1. monoclinic Zr₂TaS₅Te (Cm, monoclinic), biaxially strained by -0.5% in the (001) plane: HSE06+D3(BJ) strain energy 0.518 meV per atom, half-trace of the in-plane stress tensor (compression negative) -0.709 GPa
2. monoclinic Sr-In-Ga compound Sr₈In₂Ga (C2/m, monoclinic): r2SCAN magnitude of CQ(Ga) 11.5 MHz, frequency of the uppermost Ga NQR line 5.77 MHz
3. HgAsP (C2), -3.6% uniaxial strain along [010], other dimensions held: PBEsol density of electronic states g(E) within roughly 0.2 eV on either side of the Fermi level 0.300 states/eV per atom, tension-positive uniaxial stress -4.838 GPa
4. C6H8CdI2N4 (C2/c): r²SCAN+rVV10 elastic constant C46 1.7 GPa
5. hexagonal ScHBr₂ (P6₃/mmc, hexagonal): vdW-DF-C09 frequency of the lowest Γ-point optical mode (negative values denote imaginary frequencies) 26.62 1/cm
6. TlSr2IO6 (R3): r²SCAN + SOC valence-band spin splitting 5 meV, spin splitting of the conduction band 31 meV, linear spin-splitting coefficient of the conduction band 0.29 eV Å
7. tetragonal La₂Ni₄ZnGe₃ (lanthanum nickel zinc germanide) (P4mm, tetragonal): r2SCAN (remark: the magnetic order is undecided) largest site-resolved magnetic moment 0.44 Bohr magnetons, Js 0.07 T, abs((N_↑ − N_↓)/(N_↑ + N_↓)) at EF 12 %, ferromagnetic stabilization energy relative to the lowest competing magnetic order 0.0 meV per magnetic atom
8. orthorhombic Ca₃Pd₃Ge (calcium palladium germanide) (Cmcm, orthorhombic): r2SCAN mean atoms-in-molecules (AIM) basin volume for Ca 14.7 Å³, mean atoms-in-molecules (AIM) basin volume for Pd 28.5 Å³, mean atoms-in-molecules (AIM) basin volume for Ge 25.0 Å³
9. monoclinic bismuth diselenide (BiSe₂) (C2/m, monoclinic): r²SCAN + SOC (remark: The undoped crystal's own electrons and holes change the coefficient by 10 μV/K or more up to 10¹⁸ per cm³ at 600 K and up to 10¹⁹ at 900 K, and the second set's often at heavier doping and lower temperature too. Those values hang on the gap, and on giving electrons and holes the same relaxation time. r2SCAN usually makes a gap too narrow. HSE06 gives these bands a gap of 0.70 eV) intrinsic thermopower at 300 K -100 uV/K, intrinsic thermopower at 600 K -8 uV/K, intrinsic thermopower at 900 K 24 uV/K
10. cubic Zr₄PdPt₃Ge₄ (zirconium palladium platinum germanide) (P4̄3m, cubic): PET-MAD-S 1.6 (machine-learned potential) (remark: without LO-TO splitting) ω_max(Γ) 227 1/cm
11. Cu15AuZn4 (P4/mmm): r2SCAN distance between nearest copper atoms 2.55 angstrom, minimum Cu–Zn interatomic distance 2.55 angstrom, minimum Cu–Au interatomic distance 2.59 angstrom
12. cubic TiRu(110) on top of tetragonal AlInAs₂(100) [zincblende (110)]: r²SCAN+rVV10 shortest nearest-neighbour distance across the interface 2.44 angstrom, interface dipole 0.47 eV
13. orthorhombic HfZr₂C₃ (hafnium zirconium carbide) (Immm, orthorhombic): r2SCAN enthalpy of formation -1.03 eV/atom
14. monoclinic Li₄PbCoO₆ (lithium lead cobalt oxide) (C2, monoclinic): r²SCAN+U volume 9.5 Å^3/atom
15. orthorhombic magnesium fluoride (MgF₂) (Pbcn, orthorhombic), (010) surface plane, terminated by 2 F, with Mg beneath, from the bulk band edges: HSE06 surface ionization potential 10.47 eV
16. orthorhombic RbFe₂Te₃ (rubidium iron telluride) (Cmcm, orthorhombic): r²SCAN+rVV10 shifted to the HSE06 gap calculated onset energy in excess of the band gap Eg 0.16 eV, direct absorption edge (α = 10 μm⁻¹) 1.77 eV, linear absorption coefficient (direct transitions, 589 nm) 31 per μm, theoretical maximum power conversion efficiency of a 0.5 μm thick solar cell from direct absorption 27.8 %
17. Ca11(CN2)2N6 (P42/mnm): r2SCAN dimensionless Fröhlich coupling strength for electrons 1.68, stabilisation energy of the electron polaron 89 meV, polaron mass for electrons 0.75 m_e, mean polar LO phonon energy 52 meV
18. CsBiBe2Cl8 (R-3): r²SCAN+rVV10 mean atoms-in-molecules (AIM) basin volume for Cs 35.9 Å³, mean atoms-in-molecules (AIM) basin volume for Bi 20.3 Å³, mean atoms-in-molecules (AIM) basin volume for Be 1.8 Å³, mean atoms-in-molecules (AIM) basin volume for Cl 30.9 Å³
19. amorphous Si39La30Ta22Ti9 oxide: a learned potential density 4.950 g/cm³, number density of atoms 68.904 atoms/nm³, mean cation coordination number 5.499
20. theta-alumina (C2/m, monoclinic), Al-site vacancy, 4i site, fractional coordinates 0.09, 0, 0.3, growth regime where this defect forms most readily: r²SCAN with HSE06 band edges defect formation energy at mid-gap 1.85 eV
21. non-crystalline Hf-Ti-Al-O (cation ratio Hf:Ti:Al = 63:19:18): r²SCAN+rVV10 (remark: a learned potential made the glass) density 7.642 g/cm³, Young's modulus (Y) 138.179 GPa, mean cation coordination number 6.010, average bond distance 2.038 angstrom, ΔEf -3.567 eV/atom
22. trigonal PbGeTeO₆ (P312, trigonal): PBEsol (remark: without LO-TO splitting) ω_max(Γ) 677 1/cm
23. CeRhSn2 (Cmcm): r2SCAN Ce 5d orbital occupancy per atom 2.1, DOS-weighted average of E − EF over occupied Ce 5d states -2.35 eV, Ce 4f orbital occupancy per atom 1.2, DOS-weighted average of E − EF over occupied Ce 4f states -0.40 eV, Rh 4d orbital occupancy per atom 8.5, DOS-weighted average of E − EF over occupied Rh 4d states -2.43 eV
24. tetragonal Ni₂W(CN)₈ (I4/mcm, tetragonal): r2SCAN Pugh's ratio B/G 2.02, longitudinal acoustic velocity 5.18 km/s, shear wave velocity 2.82 km/s, average sound velocity 3.15 km/s, T_Debye 348 K, minimum lattice thermal conductivity 0.83 W/m-K
25. monoclinic LiTl₂TiCl₆ (lithium thallium titanium chloride) (C2/m, monoclinic): HSE06 size of the largest magnetic moment inside any titanium atomic sphere 0.81 Bohr magnetons
26. tetragonal SrAu₄Sb₄ (strontium gold antimonide) (I4/m, tetragonal), using the SrAu₄Bi₄ cell parameters: r²SCAN+SOC density of electronic states g(E) within roughly 0.2 eV on either side of the Fermi level 0.409 states/eV per atom
27. monoclinic PbPu(HF₂)₂F₄ (C2/m, monoclinic): r2SCAN volume 14.4 Å^3/atom
28. monoclinic Cu₂InSe₃ (copper indium selenide) (Cc, monoclinic): r2SCAN modulus of rigidity 20.4 GPa, Young's modulus (Y) 55.5 GPa, Poisson's ratio 0.36, density 5.77 g/cm³, B 65.8 GPa, universal anisotropy 1.1
29. CaMnP4O12 (C2/c), at 300 K: r²SCAN+U median speed of heat-carrying phonons 1.9 km/s
30. chalcopyrite cadmium germanium arsenide: r2SCAN lowest E_f (antisite pair) 1.29 eV
31. La3Ag2 (I4/mmm): r2SCAN ρλ product along the least favorable axis 88.7 ×10⁻¹⁶ Ω m²
32. EuSn3 (Pm-3m): r2SCAN intraband plasma frequency 4.22 eV, rms electron group velocity at EF 7.78 ×10⁵ m/s, ρλ 23.1 ×10⁻¹⁶ Ω m²